r2SCAN+SOC predicts that C10H5Ag2N3O4 [Cc] has a spin splitting ΔEVB of 2 meV and a CB spin splitting of 0.00 meV.

r2SCAN+SOC predicts that C16H10I2O2 [#15] has a spin splitting ΔEVB of 0.00 meV, a VB spin-splitting coefficient α of 0.00 eV Å, a CB spin splitting of 0.00 meV and a CB spin-splitting coefficient α of 0.00 eV Å.

r2SCAN+SOC predicts that C11H9F2N5OS [#2] has a spin splitting ΔEVB of 0.00 meV, a VB spin-splitting coefficient α of 0.00 eV Å, a CB spin splitting of 0.00 meV and a CB spin-splitting coefficient α of 0.00 eV Å.

r2SCAN+SOC predicts that β-Al2Te3 [#14] has a spin splitting ΔEVB of 0.00 meV, a VB spin-splitting coefficient α of 0.00 eV Å, a CB spin splitting of 0.00 meV and a CB spin-splitting coefficient α of 0.00 eV Å.

r2SCAN+SOC predicts that C6H4F2 [P21/c] has a spin splitting ΔEVB of 0.00 meV, a VB spin-splitting coefficient α of 0.00 eV Å, a CB spin splitting of 0.00 meV and a CB spin-splitting coefficient α of 0.00 eV Å.

r2SCAN+SOC gives LiCoSe2 [#164] a spin splitting ΔEVB of 0.00 meV, a VB spin-splitting coefficient α of 0.00 eV Å, a CB spin splitting of 0.00 meV and a CB spin-splitting coefficient α of 0.00 eV Å.

r2SCAN+SOC predicts that C3H16As2N2O8 [#15] has a spin splitting ΔEVB of 0.00 meV, a VB spin-splitting coefficient α of 0.00 eV Å, a CB spin splitting of 0.00 meV and a CB spin-splitting coefficient α of 0.00 eV Å.

r2SCAN+SOC predicts that CsRbTl2Cl4 [#10] has a spin splitting ΔEVB of 0.00 meV, a VB spin-splitting coefficient α of 0.00 eV Å, a CB spin splitting of 0.00 meV and a CB spin-splitting coefficient α of 0.00 eV Å.

r2SCAN+SOC gives CsNa2BO3 [#59] a spin splitting ΔEVB of 0.00 meV, a VB spin-splitting coefficient α of 0.00 eV Å, a CB spin splitting of 0.00 meV and a CB spin-splitting coefficient α of 0.00 eV Å.

r2SCAN+SOC gives Li7N2H [R-3m] a spin splitting ΔEVB of 0.00 meV, a VB spin-splitting coefficient α of 0.00 eV Å, a CB spin splitting of 0.00 meV and a CB spin-splitting coefficient α of 0.00 eV Å.

r2SCAN+SOC gives ordered HfSe1.5S0.5 [#31] a spin splitting ΔEVB of 0.00 meV and a CB spin splitting of 2 meV.

r2SCAN+SOC gives Ruddlesden-Popper Ba2PbO4 a spin splitting ΔEVB of 0.00 meV, a VB spin-splitting coefficient α of 0.00 eV Å, a CB spin splitting of 0.00 meV and a CB spin-splitting coefficient α of 0.00 eV Å.

r2SCAN+SOC gives CsAg2AuS2 [C2/m] a spin splitting ΔEVB of 0.00 meV, a VB spin-splitting coefficient α of 0.00 eV Å, a CB spin splitting of 0.00 meV and a CB spin-splitting coefficient α of 0.00 eV Å.

r2SCAN+SOC predicts that TaNbIr2Ge2 [#6] has a spin splitting ΔEVB of 14 meV, a VB spin-splitting coefficient α of 0.23 eV Å and a CB spin splitting of 0.00 meV.

r2SCAN+SOC gives KCdCl3 [#62] a spin splitting ΔEVB of 0.00 meV, a VB spin-splitting coefficient α of 0.00 eV Å, a CB spin splitting of 0.00 meV and a CB spin-splitting coefficient α of 0.00 eV Å.

r2SCAN+SOC gives Tl2MgGeCl6 [#148] a spin splitting ΔEVB of 0.00 meV, a VB spin-splitting coefficient α of 0.00 eV Å, a CB spin splitting of 0.00 meV and a CB spin-splitting coefficient α of 0.00 eV Å.

r2SCAN+SOC predicts that Cs2CaNb2O7 [I4/mmm] has a spin splitting ΔEVB of 0.00 meV, a VB spin-splitting coefficient α of 0.00 eV Å, a CB spin splitting of 0.00 meV and a CB spin-splitting coefficient α of 0.00 eV Å.

r2SCAN+SOC predicts that BaZrTe3 [#62] has a spin splitting ΔEVB of 0.00 meV, a VB spin-splitting coefficient α of 0.00 eV Å, a CB spin splitting of 0.00 meV and a CB spin-splitting coefficient α of 0.00 eV Å.

r2SCAN+SOC gives VOF3 [#14] a spin splitting ΔEVB of 0.00 meV, a VB spin-splitting coefficient α of 0.00 eV Å, a CB spin splitting of 0.00 meV and a CB spin-splitting coefficient α of 0.00 eV Å.

r2SCAN+SOC predicts that PtSe2O5 [C2/c] has a spin splitting ΔEVB of 0.00 meV, a VB spin-splitting coefficient α of 0.00 eV Å, a CB spin splitting of 0.00 meV and a CB spin-splitting coefficient α of 0.00 eV Å.

r2SCAN+SOC gives CN [Pnnm] a spin splitting ΔEVB of 0.00 meV, a VB spin-splitting coefficient α of 0.00 eV Å, a CB spin splitting of 0.00 meV and a CB spin-splitting coefficient α of 0.00 eV Å.

r2SCAN+SOC predicts that Zn2(SeO4)(TeO3) [#4] has a spin splitting ΔEVB of 6 meV, a VB spin-splitting coefficient α of 0.09 eV Å, a CB spin splitting of 23 meV and a CB spin-splitting coefficient α of 0.23 eV Å.

r2SCAN+SOC gives C14H14O7Zn [#4] a spin splitting ΔEVB of 0.00 meV and a CB spin splitting of 0.00 meV.

r2SCAN+SOC predicts that Ba3WO5Br2 [#63] has a spin splitting ΔEVB of 0.00 meV, a VB spin-splitting coefficient α of 0.00 eV Å, a CB spin splitting of 0.00 meV and a CB spin-splitting coefficient α of 0.00 eV Å.

r2SCAN+SOC predicts that Tl2SnTeO6 [#163] has a spin splitting ΔEVB of 0.00 meV, a VB spin-splitting coefficient α of 0.00 eV Å, a CB spin splitting of 0.00 meV and a CB spin-splitting coefficient α of 0.00 eV Å.

r2SCAN+SOC predicts that CaAgSb [#62] has a spin splitting ΔEVB of 0.00 meV, a VB spin-splitting coefficient α of 0.00 eV Å, a CB spin splitting of 0.00 meV and a CB spin-splitting coefficient α of 0.00 eV Å.

r2SCAN+SOC predicts that AgGaOS [#14] has a spin splitting ΔEVB of 0.00 meV, a VB spin-splitting coefficient α of 0.00 eV Å, a CB spin splitting of 0.00 meV and a CB spin-splitting coefficient α of 0.00 eV Å.

r2SCAN+SOC gives C7H14O6P2 [#15] a spin splitting ΔEVB of 0.00 meV, a VB spin-splitting coefficient α of 0.00 eV Å, a CB spin splitting of 0.00 meV and a CB spin-splitting coefficient α of 0.00 eV Å.